Simulation summary

With MACE-MPA-0 (machine-learned potential), we obtain for In3As2Sb (Immm) a conventional cell volume (12 atoms) of 301.8 Å³.

Calculations on Ce₅Cr₂S₁₂ (C2/m) with DFT-r2SCAN yield a conventional cell volume of 888.1 Å³ and a number of formula units Z of 2.

Calculations on Ag3Bi2SbSe6 (P-3m1) with DFT-PBE yield a conventional cell volume of 298.3 Å³ and a number of atoms in the cell of 12.

With HSE06+D3, we obtain for CdBr₂ (R-3m) a conventional cell volume (hexagonal axes) of 539.6 Å³ and a number of atoms in the cell of 18.

With MACE-MPA-0 (machine-learned potential), we obtain for CaCu3Os4O12 (Im-3) a conventional cell volume (Z = 2) of 428.3 Å³ and a volume per atom of 10.71 Å³.

With DFT-r2SCAN, we obtain for rock-salt SnTe (Fm-3m) a conventional cell volume (8 atoms) of 258.4 Å³.

With DFT-PBE, we obtain for L10 MnPd (P4/mmm) a conventional cell volume (2 atoms) of 29.22 Å³.

Calculations on ZnV2Se4 (C2/m) with DFT-r2SCAN yield a conventional cell volume of 259.8 Å³ and a number of formula units Z of 2.

Calculations on In3AlNP3 (Amm2) with DFT-r2SCAN yield a conventional cell volume of 345.9 Å³, a number of formula units Z of 2 and a volume per atom of 21.62 Å³.

With r2SCAN+rVV10, we obtain for RbSc₂NTe₂ (P4/mmm) a conventional cell volume (Z = 1) of 156.2 Å³.

With DFT-PBEsol, we obtain for Hf₂Mn₂Zn (Immm) a conventional cell volume (10 atoms) of 155.9 Å³ and a volume per atom of 15.59 Å³.

With DFT-r2SCAN, we obtain for Cs₂Mg₃Nb₂S₉ (P1) a conventional cell volume (Z = 1) of 498.9 Å³ and a volume per atom of 31.18 Å³.